{"compound": "ZrMnP", "space_group": "Pnma", "method": "r2SCAN meta-GGA", "magnetic moment [μB per formula unit]": 2.10}
{"compound": "tetragonal Br₄LiMnNa", "space_group": "I4̄, no. 82", "method": "DFT (PBEsol)", "remark": "another spin order may be lower", "magnetic moment [μB/formula unit]": 5.00}
{"compound": "monoclinic Ba₉Sr₄₀Zn₂₆", "space_group": "P2/m, no. 10", "method": "r2SCAN meta-GGA", "remark": "the magnetic order is undecided", "magnetic moment per formula unit [μB]": 0.8}
{"compound": "cubic AgGa₂", "space_group": "Fm3̄m, no. 225", "method": "r2SCAN meta-GGA", "total magnetic moment [μB per formula unit]": 0.00}
{"compound": "hexagonal B₁₆ScTiZr₆", "space_group": "P6/mmm, no. 191", "method": "r2SCAN meta-GGA", "total magnetic moment [μB per formula unit]": 0.00}
{"compound": "hexagonal InSc₃", "space_group": "P6₃/mmc, no. 194", "method": "r2SCAN meta-GGA", "magnetic moment per formula unit [μB]": 1.9}
{"compound": "hexagonal MnNiPd", "space_group": "P6̄m2, no. 187", "method": "DFT (PBEsol)", "remark": "another spin order may be lower", "net moment per formula unit [μB]": 4.44}
{"compound": "orthorhombic CoF₄Fe", "space_group": "Pnc2, no. 30", "method": "r2SCAN+U", "total spin moment per formula unit [μB]": 0.00}
{"compound": "tetragonal CrMg₃N₄", "space_group": "I4̄2m, no. 121", "method": "r2SCAN meta-GGA", "net moment per formula unit [μB]": 0.00}
{"compound": "orthorhombic AlF₂H", "space_group": "Ima2, no. 46", "method": "DFT (PBE)", "magnetic moment [μB per formula unit]": 0.00}
{"compound": "orthorhombic Cs₂LiNbSe₄", "space_group": "Fddd, no. 70", "method": "r2SCAN+rVV10", "total spin moment [μB/formula unit]": 0.00}
{"compound": "rhombohedral Si₃C₃H", "space_group": "R3̄m, no. 166", "method": "r2SCAN+rVV10", "magnetic moment [μB/formula unit]": 0.00}
{"compound": "monoclinic Cr₂PPt", "space_group": "C2, no. 5", "method": "DFT (PBE)", "net magnetic moment [μB per formula unit]": 0.00}
{"compound": "cubic CdFe₄GeO₈", "space_group": "F4̄3m, no. 216", "method": "SCAN", "remark": "another spin order may be lower", "net moment per formula unit [μB]": 18.01}
{"compound": "cubic CLiNi₃", "space_group": "Pm3̄m, no. 221", "method": "DFT-LDA", "net moment [μB/formula unit]": 0.32}
{"compound": "cubic N₂TaZn", "space_group": "Fd3̄m, no. 227", "method": "r2SCAN meta-GGA", "total spin moment [μB per formula unit]": 0.00}